{"compound": "SnNpK2O6", "space_group": "Fm-3m", "method": "hybrid DFT (HSE06)", "calculated band gap [eV]": 3.30}
{"compound": "Cs3RbH4Se4", "space_group": "P1", "method": "MACE-MPA-0 (machine-learned potential)", "remark": "doubtful: it relaxed to a cell whose proportions differ from the given one's by over 8%", "shear modulus (Hill average) [GPa]": 4.78, "Young's modulus (Hill average) [GPa]": 12.67, "highest zone-centre vibration of the computed cell [cm⁻¹]": 2277, "energy of mixing from CsHSe and RbHSe in the P-1 structure [meV/atom]": 2.503, "Poisson's ratio (Hill average)": 0.326, "longitudinal speed of sound in a polycrystal [km/s]": 2.315}
{"compound": "ZnHgSe2", "space_group": "Cm", "method": "hybrid DFT (HSE06)", "calculated band gap [eV]": 0.81}
{"compound": "Bi2CaSe4", "space_group": "R-3m", "system": "300 K", "method": "r2SCAN+rVV10", "median speed (heat carriers along the best direction) [km/s]": 1.2, "median lifetime (heat carriers along the best direction) [ps]": 13}
{"compound": "UNa3Sb3Se8", "space_group": "R-3m", "method": "r2SCAN+rVV10", "cohesive energy [eV/atom]": 3.50, "density [g/cm³]": 5.32, "formation energy with spin-orbit coupling [eV/atom]": -0.866}
{"compound": "YAgSnSe3", "space_group": "Cmcm", "method": "DFT (r2SCAN)", "r2SCAN gap without the coupling [eV]": 1.13}
{"compound": "HfZrO4", "space_group": "Pc", "system": "Sc on Hf's site next to Y on Zr's site, an ordered alloy", "method": "hybrid DFT (HSE06)", "remark": "the host may rearrange around Sc_Hf–Y_Zr(+1); the host may rearrange around Sc_Hf(+1)", "binding energy (positive if they attract) (Sc_Hf(+1) + Y_Zr(0) → Sc_Hf–Y_Zr(+1)) [eV]": 0.92}
{"compound": "Rb2MgSe2O6", "space_group": "R-3m", "method": "r2SCAN + SOC", "valence spin splitting [meV]": 0.00, "valence spin splitting coefficient α [eV Å]": 0.00, "conduction spin splitting [meV]": 0.00, "conduction spin splitting coefficient α [eV Å]": 0.00}
{"compound": "β-B2O3", "space_group": "Cmc21", "system": "holes", "method": "r2SCAN + SOC", "Seebeck coefficient at 300 K (doping 1e+18 per cm³) [μV/K]": 751, "Seebeck coefficient at 300 K (doping 1e+19 per cm³) [μV/K]": 553, "Seebeck coefficient at 300 K (doping 1e+20 per cm³) [μV/K]": 356, "Seebeck coefficient at 300 K (doping 1e+21 per cm³) [μV/K]": 172}
{"compound": "RbTl2CrCl6", "space_group": "P21/c", "method": "r2SCAN+U+rVV10", "mean Bader basin volume (Rb) [Å³]": 27.1, "mean Bader basin volume (Tl) [Å³]": 31.5, "mean Bader basin volume (Cr) [Å³]": 9.2, "mean Bader basin volume (Cl) [Å³]": 30.4}
{"compound": "BaAgCuSe2", "space_group": "Cmme", "method": "r2SCAN+rVV10", "remark": "has imaginary modes; without LO-TO splitting", "top optical phonon [cm⁻¹]": 298}
{"compound": "ZnCd2SeTe2", "space_group": "C222", "method": "Stillinger-Weber (force field)", "remark": "doubtful: it relaxed to a cell whose proportions differ from the given one's by over 8%", "lowest optical phonon at the zone centre (negative if imaginary) [cm⁻¹]": -45.13}
{"compound": "Sr2Zn3O5", "space_group": "Immm", "method": "r2SCAN shifted to the HSE06 gap", "calculated onset above band gap [eV]": 1.20, "onset of direct absorption at 10 per μm [eV]": 4.03, "direct absorption at 589 nm [per μm]": 0.00, "efficiency of an ideal solar cell 0.5 μm thick by direct absorption [%]": 2.3}
{"compound": "Sn2SiF8", "space_group": "C2/m", "system": "mobile holes (h⁺)", "method": "r2SCAN + SOC", "highest power factor over relaxation time (300 K) [×10¹⁰ W/(m K² s)]": 18, "highest power factor over relaxation time (600 K) [×10¹⁰ W/(m K² s)]": 21, "highest power factor over relaxation time (900 K) [×10¹⁰ W/(m K² s)]": 19}
{"compound": "PaCaRa2O6", "space_group": "C2/m", "method": "DFT (r2SCAN)", "mean Bader basin volume (Ra) [Å³]": 27.4, "mean Bader basin volume (Ca) [Å³]": 11.3, "mean Bader basin volume (Pa) [Å³]": 14.9, "mean Bader basin volume (O) [Å³]": 15.5}
{"compound": "Fr2VOF4·H2O", "space_group": "C2/c", "method": "r2SCAN+U", "field gradient Vzz (V) [×10²¹ V/m²]": 5.53, "field gradient's asymmetry (V)": 0.47, "quadrupole coupling size (V) [MHz]": 6.95, "highest NQR line (V) [MHz]": 1.46, "field gradient Vzz (H) [×10²¹ V/m²]": 3.46, "field gradient's asymmetry (H)": 0.14}
{"compound": "In2Rh4NiSc", "space_group": "P4/mmm", "method": "DFT (r2SCAN)", "resistivity times mean free path along worst axis [×10⁻¹⁶ Ω m²]": 77.0}
{"compound": "β-sodium disulfide", "space_group": "P63/mmc", "method": "DFT (r2SCAN)", "hole mass (in the ab plane) [m_e]": 3.4, "hole mass (along c) [m_e]": 1.3}
{"compound": "CuHg2GaSe4", "space_group": "I-42m", "system": "(110) surface, ending in half a plane of Hg2Se2 over CuGaSe2", "method": "r2SCAN+rVV10", "surface energy [J/m²]": 0.48}
{"compound": "GaBi (gallium bismuthide)", "space_group": "P21/m", "method": "hybrid DFT (HSE06)", "calculated band gap [eV]": 0.00}
{"compound": "Y4U2O11", "space_group": "C2", "method": "r2SCAN+U", "electron mass (at 2° from [10−1]) [m_e]": 18, "electron mass (at 27° from [101]) [m_e]": 26}
{"compound": "Ba2VO7P", "space_group": "Cm", "method": "hybrid DFT (HSE06)", "calculated least direct gap [eV]": 4.97, "calculated band gap with spin-orbit coupling [eV]": 4.93}
{"compound": "RbNiAsF6", "space_group": "P3", "method": "DFT-PBEsol", "shear modulus (Hill average) [GPa]": 10.46, "Young's modulus (Hill average) [GPa]": 27.98, "elastic constant C11 [GPa]": 56.87, "elastic constant C12 [GPa]": 37.65, "elastic constant C13 [GPa]": 18.08, "elastic constant C33 [GPa]": 27.89}
{"compound": "UCeNa2Cl8", "space_group": "P2/m", "method": "r2SCAN+U", "volume [Å³ per atom]": 29.8}